compound & space group & theory & volume of the unit cell [Å³] & number of formula units Z \\
\hline
Rb$_{2}$NaLiTe$_{2}$ & #115 & DFT-PBEsol & 204.9 & 1 \\